Calculated properties

According to r2SCAN with HSE06 band edges, a Mg-for-Si substitution (Mg_Si) in β-Si3N4 (in the growth that favours it most) (remark: further charges may be stable) has a formation energy with the Fermi level at midgap of 1.86 eV.
According to r2SCAN+rVV10 with HSE06 band edges, a Se interstitial (Se_i) in Sn3TeSe8 (R-3m) (in the growth that favours it most) has a formation energy with the Fermi level at midgap of 1.08 eV.
At the r2SCAN with HSE06 band edges level, an O vacancy (Vac_O) in triclinic V2Mg2O7 (site 2i at 0.32 0.26 0.23, in the growth that favours it most) (remark: further charges may be stable) shows a formation energy with the Fermi level at midgap of 0.15 eV.
According to r2SCAN+rVV10 with HSE06 band edges, a Ga vacancy (V_Ga) in AlGaBaTe4 (P4/nbm) (in the growth that favours it most) (remark: further charges may be stable) has a formation energy with the Fermi level at midgap of 2.05 eV.
At the r2SCAN+rVV10 with HSE06 band edges level, a B-for-Sn substitution (B_Sn) in SnGa4Sb2Se (I-42m) (in the growth that favours it most) shows a formation energy with the Fermi level at midgap of 1.19 eV.
According to r2SCAN+rVV10 with HSE06 band edges, a Mg vacancy (V_Mg) in AlMg2AgSe4 (I-42m) (in the growth that favours it most) (remark: further charges may be stable) has a formation energy with the Fermi level at midgap of 1.34 eV.
According to r2SCAN+rVV10 with HSE06 band edges, As on the In site (As_In) in In4As3P (Pmm2) (site 1a at 0 0 0, in the growth that favours it most) (remark: further charges may be stable) has a formation energy with the Fermi level at midgap of 1.23 eV.
According to r2SCAN+rVV10 with HSE06 band edges, a N-for-S substitution (N_S) in CuCsS4 (P2_12_12_1) (site 4a at 0.15 0.36 0.85, in the growth that favours it most) has a formation energy with the Fermi level at midgap of 2.53 eV.